DFT results

compound, space group, method, remark, result
pyrochlore indium germanate, -, r²SCAN, -, magnetic moment 0.00 μB/formula unit
Li2ScNpTe4, P2/m, r2SCAN+rVV10, -, magnetic moment 4.0 μB per formula unit
KPd2Pb2, C2/m, r²SCAN, -, total spin moment 0.00 μB/formula unit
MnSc2S2Se2, P1, TASK, another spin order may be lower, magnetic moment 5.00 μB/formula unit
Ba4Bi2Cd2O10(O2), Amm2, r2SCAN+rVV10, -, magnetic moment 0.00 μB/formula unit
Sc3Nb2Si4, P21/c, r²SCAN, -, total magnetic moment 0.00 μB/formula unit
Ca2P, R-3m, r²SCAN, the magnetic order is undecided, total spin moment per formula unit 0.74 μB
Ta4CN3, P63/mmc, PBEsol, -, net moment 0.00 μB/formula unit
Magnéli phase V5O9, -, r2SCAN+D4, -, magnetic moment 7.0 μB/formula unit
TaNiPd4Au4, Cmmm, PBEsol, -, total magnetic moment per formula unit 0.00 μB
Ba2CrUS6, C2/m, r²SCAN, -, net magnetic moment per formula unit 0.00 μB
CdInAsTe, R3m, r²SCAN, -, magnetic moment 0.00 μB per formula unit
Li3MnO2F2, Cc, r2SCAN+U, -, net magnetic moment 0.00 μB/formula unit
Fe2Ni, P-3m1, revPBE, -, net moment 5.68 μB/formula unit
VAu7, Fm-3m, HSE06, -, total magnetic moment 2.99 μB/formula unit
TiV2O4, Cmmm, r2SCAN+rVV10, -, total magnetic moment per formula unit 0.00 μB
Co5Al3, Im-3m, r2SCAN+rVV10, another spin order may be lower, magnetic moment 5.97 μB/formula unit
Cs2(OH)2·H2O, C2, r²SCAN, -, net moment 0.00 μB per formula unit
Cr23C6, Fm-3m, r²SCAN, -, total magnetic moment 1.70 μB/formula unit
InGaTe2, R3m, r²SCAN, -, magnetic moment per formula unit 0.00 μB
Ba3SnN, P4/mmm, PBE, -, total magnetic moment per formula unit 0.38 μB
U2AlC, P63/mmc, r²SCAN, -, net moment per formula unit 0.00 μB
WSiS4, Pca21, HSE06+D3, -, net moment 0.00 μB/formula unit
ZrCoNi, Imma, r²SCAN, -, total spin moment 0.00 μB per formula unit
Li2IrFeO4, R-3m, PBEsol, another spin order may be lower, net magnetic moment per formula unit 4.71 μB
CuPd6PtS8, P-4, r²SCAN, -, net magnetic moment per formula unit 0.00 μB
MgTa2N4, Cmcm, r²SCAN, -, magnetic moment 0.00 μB per formula unit
CaMnF6, R-3, PBEsol, -, total spin moment 3.00 μB/formula unit
Hf3Te2S4, P-3m1, r2SCAN+rVV10, -, net magnetic moment 0.00 μB/formula unit
LaBiTe, Pnma, r²SCAN, -, total magnetic moment 0.00 μB/formula unit
Sc2Ge, Pnma, r²SCAN, -, magnetic moment 0.00 μB/formula unit
K2MgBr4, Cmmm, r2SCAN+rVV10, -, total magnetic moment 0.00 μB/formula unit